First-principles data

According to rev-vdW-DF2, TaMoTe<sub>4</sub> (P-6m2) has a unit cell volume (6 atoms) of 156.6 Å³ and a volume per atom of 26.09 Å³.
According to DFT (r2SCAN), Cs<sub>2</sub>KCuO<sub>2</sub> (P4<sub>2</sub>/mnm) has a unit cell volume of 310.6 Å³, a number of formula units Z of 2 and a volume per atom of 25.88 Å³.